Calculated properties

Crystal  Symmetry  Functional  Remark  Result
Bi1 Br1 Cd1 S2  C2/m  PET-OMat-S+D3(BJ) (machine-learned potential)  -  unit cell volume 491.2 Å³; number of formula units Z 4
VRu2MoN4  P3m1  r2SCAN meta-GGA  -  unit cell volume (8 atoms) 78.18 Å³
Ge2 La1 Ni8 Y1  Immm  DFT (PBEsol)  -  unit cell volume (24 atoms) 333.1 Å³; volume per atom 13.88 Å³
Cd2 Mo1 Zn4  I4/mmm  optB86b-vdW  -  unit cell volume (14 atoms) 251.0 Å³
Sc1 W1  P4/nmm  r2SCAN+SOC  -  unit cell volume (Z = 2) 79.10 Å³; volume per atom 19.77 Å³
Ba3 Mo1 Se6  C2/m  DFT (PBEsol)  -  unit cell volume (20 atoms) 588.7 Å³
Al6 Ga2 Rh1  P-62m  WC  -  unit cell volume 148.3 Å³; number of formula units Z 1
Ba1 Fe2 O3  I4_1/amd  HSE06 hybrid DFT  -  unit cell volume 372.2 Å³; number of formula units Z 4
Co3 Cr1 Ni1  Cm  DFT (PBEsol)  doubtful  unit cell volume 103.6 Å³; number of formula units Z 2
Hf2 S3 Te1  P3m1  HSE06+D3(BJ)  -  unit cell volume (6 atoms) 137.4 Å³
Ti2AlC MAX phase  P6_3/mmc  r2SCAN meta-GGA  -  unit cell volume (Z = 2) 110.9 Å³
Sr2CaRuSe6  I4/m  HSE06 hybrid DFT  -  unit cell volume 517.2 Å³; number of atoms in the cell 20; volume per atom 25.86 Å³
antiperovskite Y3InC  -  PET-OMat-S (machine-learned potential)  -  unit cell volume 119.1 Å³; number of formula units Z 1
beta-molybdenum digermanide  -  CHGNet 0.3.0 (machine-learned potential)  -  unit cell volume 92.86 Å³; number of formula units Z 2; volume per atom 15.48 Å³
Au7 Rb3  Cmmm  r2SCAN meta-GGA  -  unit cell volume (20 atoms) 550.8 Å³
Nb1 Se8 Ti2 V1  Pmmm  DFT (PBE)  -  unit cell volume 273.1 Å³; number of atoms in the cell 12; volume per atom 22.76 Å³
Fe8 Ge1 O16 Si3  P-4m2  r2SCAN+U  -  unit cell volume 285.6 Å³; number of atoms in the cell 28
Al1 B1 N2  P-6m2  vdW-DF-cx  -  unit cell volume 50.62 Å³; number of formula units Z 1
MgCd3Zn4O8  R-3m  SevenNet-l3i5 (machine-learned potential)  -  unit cell volume (hexagonal axes) 550.3 Å³; number of formula units Z 3
TiNbC2  P4/mmm  DFT (PBEsol)  -  unit cell volume (4 atoms) 41.99 Å³
Li1 P1 Sr1  P-62m  DFT (PBEsol)  -  unit cell volume 195.4 Å³; number of formula units Z 3
Gd2CH2  P-3m1  r2SCAN meta-GGA  -  unit cell volume 72.85 Å³; number of formula units Z 1; volume per atom 14.57 Å³
AgO (silver(II) oxide)  P4_2/mmc  MACE-MPA-0 (machine-learned potential)  -  unit cell volume (Z = 2) 59.74 Å³
B1 O2 Se1 Y1  Cmc2_1  SevenNet-l3i5 (machine-learned potential)  -  unit cell volume (Z = 4) 401.8 Å³; volume per atom 20.09 Å³
Ag5F4Cl  I4/m  PET-MAD-S 1.6 (machine-learned potential)  -  unit cell volume 316.9 Å³; number of formula units Z 2
Ac2 O7 Sc2 Sr1  I4/mmm  DFT (PBE)  -  unit cell volume (24 atoms) 361.2 Å³
Ga3 P2 Sb1  I-4m2  DFT (PBEsol)  -  unit cell volume (12 atoms) 272.2 Å³
Bi2 Ge1 Se1 Te3  Imm2  SevenNet-0 (machine-learned potential)  -  unit cell volume (14 atoms) 474.5 Å³
Hf2 Ru1 Si2  P4/mbm  DFT (PBEsol)  -  unit cell volume 159.4 Å³; number of atoms in the cell 10; volume per atom 15.94 Å³
Mn2 S1 Se1  Pmma  r2SCAN meta-GGA  -  unit cell volume 185.4 Å³; number of formula units Z 2
Ag2 Ni1 Pd1 Sn4  P-3m1  vdW-DF-C09  -  unit cell volume (8 atoms) 165.1 Å³; volume per atom 20.64 Å³
PbAlTeO6  P-31c  r2SCAN meta-GGA  -  unit cell volume (Z = 2) 222.5 Å³; volume per atom 12.36 Å³